First-principles data

DFT-r2SCAN run on a-SiO₂/(Al,Yb)Ox/a-HfO₂ (Al:Yb = 50:50 in the interlayer) (remark: a learned potential made the glass) finished: ΔVt = -0.186 V, change in thickness on adding the layer = 2.17 angstrom, energy per cation with respect to the bulk crystalline oxide = 0.233 eV
DFT-r2SCAN run on a-SiO₂/mostly crystalline HfO₂ interface with a 75/25 In/Lu mixed-oxide layer (remark: a learned potential made the glass) finished: ΔVt = -0.205 V, change in thickness on adding the layer = 2.389 angstrom, energy per cation with respect to the bulk crystalline oxide = 0.345 eV